crystal & symmetry & system & functional & result \\
\hline
V3InSb5 & P6/mmm & - & r²SCAN & Curie-Weiss temperature θ$_{CW}$ -521 K \\
Pb$_8$Te & R$\bar{3}$m & (0001) surface plane & r²SCAN & γ$_{surf}$ 0.02 J m⁻² \\